Task: estimate the PBEsol+DMFT result for Nb2TiMo (P4/mmm).
Answer: Sommerfeld constant 15.000 mJ/(mol K²)

Q: What does r2SCAN+U give for NpPu2F8 (C2/m)?
A: The E_above_hull is 45 meV atom⁻¹, the density of states at the Fermi level is 0.84 per eV per atom, the bare linear specific-heat coefficient γb is 21.8 mJ/(mol K²), the density is 9.54 g cm⁻³ and the DOS(EF) (with SOC) is 0.86 per eV per atom.

Q: What does DFT-r2SCAN give for ScZr2AgN (P4/mmm)?
A: The E_above_hull is 49 meV atom⁻¹, the cohesive energy Ec is 5.51 eV atom⁻¹, the density of states at the Fermi level is 0.46 per eV per atom, the bare linear specific-heat coefficient γb is 5.50 mJ/(mol K²) and the density is 6.61 g cm⁻³.

Task: estimate the r2SCAN+U result for AgCu3Ni4O12 (Im-3).
Answer: E_above_hull 134 meV atom⁻¹, density of states at the Fermi level 0.64 per eV per atom, bare linear specific-heat coefficient γb 30.0 mJ/(mol K²) and density 6.49 g cm⁻³

Q: What does r2SCAN+U give for Eu2AmMoO6 (P-1)?
A: The density of states at the Fermi level is 0.75 per eV per atom, the bare linear specific-heat coefficient γb is 17.7 mJ/(mol K²), the density is 8.62 g cm⁻³, the SOC-corrected formation energy is -2.959 eV atom⁻¹ and the DOS(EF) (with SOC) is 0.85 per eV per atom.

Q: What does DFT-r2SCAN give for stannite Cu2HgSnSe4?
A: The Cv(50 K) is 86.4 J/(mol K), the Cv(100 K) is 148.0 J/(mol K), the Cv(200 K) is 183.2 J/(mol K), the Cv(298 K) is 192.0 J/(mol K), the Cv(600 K) is 197.6 J/(mol K) and the Cv(1000 K) is 199.2 J/(mol K).

Task: estimate the DFT-r2SCAN result for CaAu6Ga3 (P1).
Answer: E_above_hull 83 meV atom⁻¹, cohesive energy Ec 3.43 eV atom⁻¹, density of states at the Fermi level 0.30 per eV per atom, bare linear specific-heat coefficient γb 7.1 mJ/(mol K²), density 11.74 g cm⁻³ and SOC-corrected formation energy -0.323 eV atom⁻¹

Q: What does PBEsol+DMFT give for Rh4Ni2Pd3 (Immm)?
A: The Sommerfeld constant is 70.164 mJ/(mol K²).

Task: estimate the DFT-r2SCAN result for Ag6ZrF12 (R-3).
Answer: phonon entropy at 50 K 114 J/(mol K), phonon entropy at 100 K 279 J/(mol K), phonon entropy at 200 K 524 J/(mol K), phonon entropy at 298 K 692 J/(mol K), phonon entropy at 600 K 1007 J/(mol K) and phonon entropy at 1000 K 1246 J/(mol K)

Q: What does r2SCAN+U give for NaFe2(HPO4)(PO4) (P-1)?
A: The Cv(50 K) is 50 J/(mol K), the Cv(100 K) is 109 J/(mol K), the Cv(200 K) is 182 J/(mol K), the Cv(298 K) is 227 J/(mol K), the Cv(600 K) is 295 J/(mol K) and the Cv(1000 K) is 323 J/(mol K).

Task: estimate the a learned potential, harmonic, on a structure that the potential relaxed and DFT didn't result for SrZn2Sb2 (P-3m1).
Answer: ω_upper/ω_lower of the lowest phonon gap (MLIP, 1 if none) 1, ZPE (MLIP) 21.7 meV atom⁻¹ and vibrational entropy at 298 K from a machine-learning potential 210.0 J/(mol K)

Task: estimate the DFT-r2SCAN result for La8RuRh2Ir (P2/m).
Answer: E_above_hull 18 meV atom⁻¹, cohesive energy Ec 5.19 eV atom⁻¹, density of states at the Fermi level 0.77 per eV per atom, bare linear specific-heat coefficient γb 21.8 mJ/(mol K²), density 6.78 g cm⁻³ and SOC-corrected formation energy -0.532 eV atom⁻¹

Q: What does r2SCAN+rVV10 give for Cu2PtF6 (C2/c)?
A: The E_above_hull is 97 meV atom⁻¹, the cohesive energy Ec is 3.76 eV atom⁻¹, the density of states at the Fermi level is 0.36 per eV per atom, the bare linear specific-heat coefficient γb is 7.65 mJ/(mol K²), the density is 6.52 g cm⁻³ and the SOC-corrected formation energy is -1.579 eV atom⁻¹.

Task: estimate the PBEsol+DMFT result for ZrTaV4 (I212121).
Answer: Sommerfeld constant 28.848 mJ/(mol K²)

Task: estimate the PBEsol+DMFT result for a (001) thin film of ZrTiSn (film thickness ~8 Å, plane indexed on the ordered lattice).
Answer: Sommerfeld constant 15.888 mJ/(mol K²)

Task: estimate the DFT-r2SCAN result for Au14InAl (Amm2).
Answer: E_above_hull 31 meV atom⁻¹, cohesive energy Ec 3.44 eV atom⁻¹, density of states at the Fermi level 0.29 per eV per atom, bare linear specific-heat coefficient γb 10.9 mJ/(mol K²), density 17.06 g cm⁻³ and SOC-corrected formation energy -0.073 eV atom⁻¹

Task: estimate the DFT-r2SCAN result for La4InGe (C2/c).
Answer: E_above_hull 79 meV atom⁻¹, cohesive energy Ec 4.22 eV atom⁻¹, density of states at the Fermi level 0.80 per eV per atom, bare linear specific-heat coefficient γb 11.34 mJ/(mol K²) and density 6.28 g cm⁻³

Q: What does r2SCAN+rVV10 give for Ta2CTe2 (P-3m1)?
A: The E_above_hull is 0.0 meV atom⁻¹, the cohesive energy Ec is 6.44 eV atom⁻¹, the density of states at the Fermi level is 0.17 per eV per atom, the bare linear specific-heat coefficient γb is 2.05 mJ/(mol K²), the density is 10.59 g cm⁻³ and the SOC-corrected formation energy is -0.552 eV atom⁻¹.

Q: What does DFT-r2SCAN give for Ba2Sr2Ca (Immm)?
A: The E_above_hull is 49 meV atom⁻¹, the cohesive energy Ec is 1.92 eV atom⁻¹, the density of states at the Fermi level is 0.48 per eV per atom, the bare linear specific-heat coefficient γb is 5.60 mJ/(mol K²) and the density is 2.86 g cm⁻³.

Q: What does r2SCAN+rVV10 give for Ba2PdAl (R3m)?
A: The E_above_hull is 38 meV atom⁻¹, the cohesive energy Ec is 3.60 eV atom⁻¹, the density of states at the Fermi level is 0.75 per eV per atom, the bare linear specific-heat coefficient γb is 7.12 mJ/(mol K²) and the density is 4.44 g cm⁻³.

Q: What does PBEsol+DMFT give for Heusler TiCu2Al?
A: The Sommerfeld constant is 4.536 mJ/(mol K²).

Q: What does DFT-r2SCAN give for La3Pd4Ag2 (C2/m)?
A: The E_above_hull is 71 meV atom⁻¹, the cohesive energy Ec is 4.41 eV atom⁻¹, the density of states at the Fermi level is 0.51 per eV per atom, the bare linear specific-heat coefficient γb is 10.80 mJ/(mol K²) and the density is 8.58 g cm⁻³.

Q: What does PBEsol+DMFT give for Sr2PtCoSi2 (P-4m2)?
A: The Sommerfeld constant is 8.568 mJ/(mol K²).

Task: estimate the DFT-r2SCAN result for Ba2Mg16Ga (R3m).
Answer: E_above_hull 28 meV atom⁻¹, cohesive energy Ec 1.88 eV atom⁻¹, density of states at the Fermi level 0.45 per eV per atom, bare linear specific-heat coefficient γb 20.3 mJ/(mol K²) and density 2.46 g cm⁻³